DFT results

crystal & symmetry & method & cell volume (Z = 8) [Å³] \\
\hline
Ba$_2$Au$_3$Bi & Fmmm & r2SCAN & 1485 \\